DFT results

MnPt₂Zn₆ [C2/m]; DFT-r2SCAN; energy above hull 64 meV/atom; cohesive energy 2.96 eV/atom; states at Fermi level 0.26 per eV per atom; unenhanced Sommerfeld coefficient 5.58 mJ/(mol K²); density 10.88 g/cm³; formation energy with spin-orbit coupling -0.348 eV/atom
BaZn₂Ga [Amm2]; DFT-r2SCAN; energy above hull 59 meV/atom; cohesive energy 2.27 eV/atom; states at Fermi level 0.45 per eV per atom; unenhanced Sommerfeld coefficient 4.24 mJ/(mol K²); density 5.88 g/cm³
Sc₂WCo₅B₂ [P4/mbm]; DFT-r2SCAN; energy above hull 27 meV/atom; cohesive energy 5.55 eV/atom; states at Fermi level 0.34 per eV per atom; unenhanced Sommerfeld coefficient 7.9 mJ/(mol K²); density 8.51 g/cm³; formation energy with spin-orbit coupling -0.347 eV/atom
YCu₆Ga₆ [Immm]; DFT-r2SCAN; energy above hull 0.0 meV/atom; cohesive energy 3.73 eV/atom; states at Fermi level 0.22 per eV per atom; unenhanced Sommerfeld coefficient 6.6 mJ/(mol K²); density 7.94 g/cm³
NiPTe [Pmn2₁]; DFT-r2SCAN; energy above hull 161 meV/atom; cohesive energy 3.61 eV/atom; states at Fermi level 0.54 per eV per atom; unenhanced Sommerfeld coefficient 3.84 mJ/(mol K²); density 6.66 g/cm³; formation energy with spin-orbit coupling -0.165 eV/atom
HfMoPt4 [Pmmm]; PBEsol+DMFT; electronic heat capacity coefficient γ 8.394 mJ/(mol K²)
VCoB [Cmcm]; DFT-r2SCAN; energy above hull 75 meV/atom; cohesive energy 5.73 eV/atom; states at Fermi level 0.62 per eV per atom; unenhanced Sommerfeld coefficient 4.41 mJ/(mol K²); density 6.91 g/cm³
Ti5Au6Al [Immm]; DFT-r2SCAN; energy above hull 49 meV/atom; cohesive energy 4.41 eV/atom; states at Fermi level 0.57 per eV per atom; unenhanced Sommerfeld coefficient 16.1 mJ/(mol K²); density 11.87 g/cm³; formation energy with spin-orbit coupling -0.486 eV/atom